First-principles data

Q: What does r2SCAN give for SnCuLa3Se7 in P63, #173?
A: The Fröhlich polaron binding energy E<sub>p</sub> (hole) is 36 meV and the electron Fröhlich polaron binding energy is 30 meV.

Q: What does r2SCAN give for CuAu-ordered GaAs<sub>0.5</sub>P<sub>0.5</sub> in P-4m2?
A: The Fröhlich polaron binding energy E<sub>p</sub> (hole) is 7 meV and the electron Fröhlich polaron binding energy is 7 meV.